{"formula": "ScKTe2", "sg": "P-3m1", "xc": "PET-OMat-S (machine-learned potential)", "lowest optical-branch frequency at the BZ center (negative for an imaginary mode) [cm-1]": 83.02, "average lattice thermal conductivity at 300 K [W/(m K)]": 2.610, "in-plane (⊥ c) lattice thermal conductivity at 300 K [W/(m K)]": 3.046, "lattice contribution to the c-axis thermal conductivity at 300 K [W/(m K)]": 1.737, "average κ_L at 300 K (isotopically pure) [W/(m K)]": 2.651}
{"formula": "m-HfO2", "case": "Lu–Ta defect pair (Lu_{Hf}–Ta_{Hf})", "xc": "HSE06", "magnetic moment (q = +1) [Bohr magnetons]": 1, "magnetic moment (q = 0) [Bohr magnetons]": 0, "magnetic moment (q = -1) [Bohr magnetons]": 1, "magnetic moment (q = -2) [Bohr magnetons]": 2}